Computed values

Zr4AlGe [P-6m2, hexagonal] / PBE / unit cell volume (6 atoms) 121.5 Å³ / volume per atom 20.25 Å³
wurtzite BN / rSCAN / unit cell volume (4 atoms) 23.49 Å³
MnZnSn [P4/nmm, tetragonal] / r²SCAN / unit cell volume 110.0 Å³ / number of atoms in the cell 6
ScGaSe2Te [R3m, rhombohedral] / PBE+D3(BJ) / unit-cell volume (hexagonal axes) 363.4 Å³ / number of atoms in the cell 15 / volume per atom 24.23 Å³
AgSc2S4 [I4/mmm, tetragonal] / PBE / unit cell volume 307.1 Å³ / number of atoms in the cell 14 / volume per atom 21.94 Å³
NbRu2Mn [Fm-3m] / PBE / unit cell volume (Z = 4) 237.5 Å³
Fe3PbSb2 [P-6m2, hexagonal] / r2SCAN+rVV10 / unit cell volume 116.6 Å³ / number of formula units Z 1
LiHg2InS4 [I-4, tetragonal] / r2SCAN+rVV10 / volume of the conventional unit cell 381.8 Å³ / number of atoms in the cell 16 / volume per atom 23.86 Å³
Na2NbSe3 [P-31m, trigonal] / r2SCAN+rVV10 / conventional cell volume (12 atoms) 271.2 Å³ / volume per atom 22.60 Å³
Nb4GaC2 [R-3m, rhombohedral] / r²SCAN / cell volume V (hexagonal axes) 301.6 Å³ / number of atoms in the cell 21
ZrWSiN [R3m, rhombohedral] / PET-MAD-S 1.6 (machine-learned potential) (remark: doubtful: it relaxed to a cell whose proportions differ from the given one's by over 8%) / volume of the conventional unit cell (hexagonal axes) 166.5 Å³ / number of atoms in the cell 12 / volume per atom 13.87 Å³
AgTe3 [P21/c] / r²SCAN / cell volume (Z = 4) 574.2 Å³